NiCu4Al5 [C2/m], (11-2) surface, no spin; r2SCAN meta-GGA; surface energy 1.69 J/m2
Sm₂Fe₄Co₁₃ [R3m, No. 160]; r2SCAN meta-GGA; mean ε2 of the transitions between bands from 800 to 2500 nm 48.1; mean absorption of a small sphere in water from 700 to 1350 nm 4.6 μm² per μm³; mean absorption of a small sphere in water from 400 to 700 nm 12.4 μm² per μm³
CsKNbSe₂S [C2/m, No. 12]; r²SCAN+rVV10 shifted to the HSE06 gap; refractive index at long wavelengths 2.17; electronic permittivity 4.70; refractive index at 589 nm 2.32; birefringence at long wavelengths 0.258; birefringence at 589 nm 0.262; onset of direct absorption at 1 per μm 2.02 eV
Ba₂UMoO₆ [Fm3̄m, No. 225]; r²SCAN+U; formation energy -3.14 eV/atom
interface between amorphous Sc₂O₃ and 1L-WS₂; r²SCAN with hybrid band edges (remark: a learned potential made the glass; this method failed its lab check); electron barrier 2.327 eV; hole barrier 1.36 eV
CsSrCuBr₄ [P2₁/m, No. 11]; r²SCAN+rVV10; nearest neighbours (Cu–Br) 2.40 Å; nearest neighbours (Sr–Br) 3.01 Å; nearest neighbours (Cs–Br) 3.45 Å
HNiOCl [P63mc], (11-20) surface, 6.6 Å film; DFT (PBEsol); magnetic moment 0.50 μB/atom
Ca3MgNi [C2/m]; r2SCAN meta-GGA; electrons per atom (filled shells, Ni 3d) 9.1; band centre from the Fermi level (filled shells, Ni 3d) -1.66 eV
Sc₃Te₂Se₂ [C2/m, No. 12]; r²SCAN+rVV10; mean Bader charge (Sc) 1.68 e; mean Bader charge (Te) -1.25 e; mean Bader charge (Se) -1.27 e
C₆H₈Cl₂N₂O₂Zn [Pc, No. 7]; r²SCAN+rVV10; field gradient Vzz (Zn) 3.24 ×10²¹ V/m²; field gradient's asymmetry (Zn) 0.40; quadrupole coupling size (Zn) 9.57 MHz; highest NQR line (Zn) 2.79 MHz
c-boron phosphide; r2SCAN meta-GGA; mean phonon frequency (B) 686 cm-1; mean phonon frequency (P) 417 cm-1
Hf2ZrGe2 [P4/mbm], (221) surface; r2SCAN meta-GGA; surface energy 1.87 J/m2
MgCd₂STe₂(010) slab [Imm2, No. 44], 13.2 Å film; r2SCAN meta-GGA; surface ionization energy 5.79 eV
Ba₃Cu₂Zn₂As₄ [P3̄m1, No. 164]; HSE06 hybrid DFT; theoretical least direct gap 0.42 eV; theoretical band gap with spin-orbit coupling 0.36 eV; theoretical least direct gap with spin-orbit coupling 0.36 eV
FeW₃(110) slab [Fm3̄m, No. 225], 8.7 Å film; r²SCAN+rVV10; magnetic moment 0.52 μB/atom
ordered Hf₀.₅Zr₀.₅O₂ [Pc, No. 7], yttrium at the zirconium position paired with yttrium at the zirconium position, an ordered alloy; HSE06 hybrid DFT (remark: the host may rearrange around Y_Zr–Y_Zr(+1); shallow levels aren't counted); highest stable charge 1 e
ZnGaPS [R3m], holes; HSE06 + SOC; Seebeck coefficient at 900 K (doping 1e+18 per cm³) 658 μV/K; Seebeck coefficient at 900 K (doping 1e+19 per cm³) 460 μV/K; Seebeck coefficient at 900 K (doping 1e+20 per cm³) 269 μV/K; Seebeck coefficient at 900 K (doping 1e+21 per cm³) 114 μV/K
K₅H₄Br [R3̄m, No. 166]; r²SCAN+rVV10; field gradient Vzz (Br) 6.19 ×10²¹ V/m²; field gradient's asymmetry (Br) 0.00; quadrupole coupling size (Br) 46.2 MHz; highest NQR line (Br) 23.1 MHz
Ca₃In₂Ga [P3̄m1, No. 164]; r2SCAN meta-GGA; mean interband ε2 from 800 to 2500 nm 13
trigonal holmium trihydride, conduction electrons; HSE06 hybrid DFT; Seebeck coefficient at 600 K (doping 1e+18 per cm³) -28 μV/K; Seebeck coefficient at 600 K (doping 1e+19 per cm³) -220 μV/K; Seebeck coefficient at 600 K (doping 1e+20 per cm³) -105 μV/K
CoRh [Pmma, No. 51]; r2SCAN meta-GGA; theoretical band gap 0.00 eV
Ag4Mn3O8 [R32]; r²SCAN+U; magnetic moment 0.60 μB/atom
NbRu₃Al₂ [P4/mmm, No. 123]; r2SCAN meta-GGA; resistivity times mean free path along worst axis 15.0 ×10⁻¹⁶ Ω m²
ScS (100) on Cu (111), lattice match 4; r²SCAN+rVV10; work of separation 1.60 J/m²; shortest distance across 2.56 Å; contact potential -2.16 eV